Simulation summary

rhombohedral C2MgO6Pb in R-3, no. 148 by r2SCAN → electron eff. mass (ab plane) 1.2 m_0, electron effective mass along the c axis 4.7 m_0
Sr3LaZnRuO8 in Amm2 by r2SCAN → electron effective mass along the c axis 5.7 m_0, electron effective mass along [010] 6.6 m_0, electron effective mass me* along the a direction 8.5 m_0
tetragonal AgBrClCs in P4/nmm, no. 129 by r²SCAN+rVV10 → electron eff. mass (ab plane) 0.28 m_0, electron effective mass along the c axis 0.42 m_0
monoclinic F6GaInTi in C2, no. 5 by r²SCAN+U → me* along [101] 9.5 m_0, me* along [10−1] 15 m_0, electron effective mass along [010] 29 m_0
tetragonal IrLi4O5 in I4/m, no. 87 by r2SCAN → electron eff. mass (ab plane) 16 m_0, electron effective mass along the c axis 1.4 m_0
MoO2Cl2·H2O in Pmn21 by r²SCAN+rVV10 → electron effective mass along [010] 1.2 m_0, electron effective mass me* along the a direction 30 m_0
TlAcFe2O6 in Imm2 by r²SCAN+U → electron effective mass along the c axis 0.35 m_0, electron effective mass me* along the a direction 0.38 m_0, electron effective mass along [010] 0.44 m_0
monoclinic Ir3MgSb3Ta2 in Cc, no. 9 by r2SCAN → electron effective mass along [010] 0.53 m_0, electron effective mass along a direction 18° from the reciprocal axis c* 0.60 m_0, effective mass mn* for electrons 18° away from the a axis 0.86 m_0
monoclinic Ga2O16P5Rb in Pc, no. 7 by r2SCAN → electron effective mass along [010] 0.48 m_0, effective mass mn* for electrons 6° away from the a axis 0.53 m_0, electron effective mass along a direction 6° from the reciprocal axis c* 0.56 m_0
trigonal Ba2La2MgO12Ti3 in P-3, no. 147 by r2SCAN → electron eff. mass (ab plane) 1.2 m_0
monoclinic Br4CaRa in P2/c, no. 13 by r²SCAN+rVV10 → electron effective mass along a direction 7° from the reciprocal axis c* 0.35 m_0, conduction-band effective mass normal to that direction 0.36 m_0
orthorhombic Ag2MnSe4Si in Pmn2_1, no. 31 by r²SCAN+rVV10 → electron effective mass along the c axis 0.23 m_0, electron effective mass me* along the a direction 0.24 m_0, electron effective mass along [010] 0.29 m_0
monoclinic F5NiZn in C2/c, no. 15 by r²SCAN+U → electron effective mass along [010] 1.5 m_0, me* along [101] 1.7 m_0, electron m* at 7° relative to [10−1] 21 m_0
monoclinic Cl8Fe2Ir in Cm, no. 8 by r²SCAN+U+rVV10 → electron effective mass along [010] 14 m_0
tetragonal NaORb in P4/nmm, no. 129 by r2SCAN → electron eff. mass (ab plane) 0.35 m_0, electron effective mass along the c axis 0.36 m_0
trigonal C2PdRb2 in P-3m1, no. 164 by r2SCAN → electron eff. mass (ab plane) 0.90 m_0, electron effective mass along the c axis 0.26 m_0